Within HSE06 hybrid DFT, CaTiF6 (Fm-3m) is found to have a unit-cell volume of 562.6 Å³ and a number of formula units Z of 4. Within r2SCAN+SOC, cubic Au3As (Pm-3m) is found to have a unit cell volume of 116.1 Å³ and a number of formula units Z of 1. Within BEEF-vdW, trigonal Ti6O (P-31m) is found to have a unit cell volume of 107.6 Å³ and a number of atoms in the cell of 7. monoclinic Ga3In2Sb3N8 (Pm) was studied in PET-OMAD-S (machine-learned potential), where its unit cell volume equals 237.6 Å³ and its number of atoms in the cell equals 16. MgSb4O8 (P-1) was studied in HSE06 hybrid DFT, where its unit cell volume equals 187.1 Å³, its number of formula units Z equals 1 and its volume per atom equals 14.39 Å³. hexagonal CuBa2LiP2 (P-6m2) was studied in r2SCAN meta-GGA, where its unit-cell volume equals 145.9 Å³, its number of atoms in the cell equals 6 and its volume per atom equals 24.32 Å³. triclinic Ru6Bi4O19 (P1) was studied in r2SCAN meta-GGA, where its volume of the unit cell equals 362.2 Å³ and its number of formula units Z equals 1. tetragonal Be3Pd2Fe (P4/mmm) was studied in r2SCAN meta-GGA, where its unit-cell volume equals 63.90 Å³ and its number of formula units Z equals 1. orthorhombic MoNb2Si6 (Immm) was studied in DFT (PBE), where its unit cell volume equals 259.7 Å³ and its number of atoms in the cell equals 18. orthorhombic RbGe3As3 (Pnma) was studied in r2SCAN+rVV10, where its unit-cell volume (28 atoms) equals 730.5 Å³ and its volume per atom equals 26.09 Å³. tetragonal CdAgPd2 (I4/mmm) was studied in r2SCAN meta-GGA, where its unit cell volume (Z = 4) equals 263.2 Å³. WRh (Pmma) was studied in r2SCAN+SOC, where its unit cell volume (12 atoms) equals 175.5 Å³ and its volume per atom equals 14.63 Å³. orthorhombic NiNbZrSi3 (Amm2) was studied in HSE06 hybrid DFT, where its cell volume V (Z = 2) equals 185.0 Å³. tetragonal MnFeLaSi2 (I-4m2) was studied in DFT (PBEsol), where its conventional cell volume (Z = 2) equals 161.8 Å³ and its volume per atom equals 16.18 Å³. Within DFT (PBEsol), monoclinic PtTi3Si4 (Pm) is found to have a unit cell volume of 115.8 Å³, a number of formula units Z of 1 and a volume per atom of 14.48 Å³. Within vdW-DF2, trigonal ZnCo2ScGe2 (P-3m1) is found to have a cell volume V of 94.49 Å³ and a number of formula units Z of 1. Within r2SCAN meta-GGA, orthorhombic RuY3 (Pnma) is found to have a cell volume V (Z = 4) of 429.8 Å³. rhombohedral Sn2Ta3Hf3 (R32) was studied in mBEEF, where its unit-cell volume (hexagonal axes, 24 atoms) equals 465.6 Å³. TiO2-B was studied in PET-OMat-S (machine-learned potential), where its cell volume (Z = 8) equals 293.5 Å³. orthorhombic WTa2CsTe2S4 (Amm2) was studied in r2SCAN meta-GGA, where its unit-cell volume equals 558.6 Å³ and its number of atoms in the cell equals 20. ABW-type FeCsSiO4 was studied in r2SCAN+U, where its cell volume (Z = 4) equals 486.6 Å³ and its volume per atom equals 17.38 Å³. Within PBE+U, cubic Cr3SbF12 (Im-3m) is found to have a cell volume V of 520.6 Å³ and a number of atoms in the cell of 32. monoclinic TlHI2 (P21/c) was studied in r2SCAN+rVV10, where its unit-cell volume (Z = 4) equals 547.7 Å³. rhombohedral ScNi3F15 (R32) was studied in r2SCAN meta-GGA, where its unit-cell volume (hexagonal axes) equals 867.5 Å³, its number of atoms in the cell equals 57 and its volume per atom equals 15.22 Å³.